Computed values

According to harmonic phonons (r2SCAN+U, with PBEsol+U's Born charges), CuBe₄O₅ (P4₂/mmc) has a r2SCAN+U most negative phonon frequency (0 if no imaginary modes) of 0 cm⁻¹, a highest r2SCAN+U phonon frequency of 1068 cm⁻¹, an average phonon frequency (r2SCAN+U) of 568 cm⁻¹, an upper limit over lower limit of the lowest-frequency gap in the r2SCAN+U phonon spectrum (set to 1 without a gap) of 1, a r2SCAN+U ZPE of 105.6 meV atom⁻¹ and a vibrational entropy at 298 K (r2SCAN+U) of 91 J/(mol K).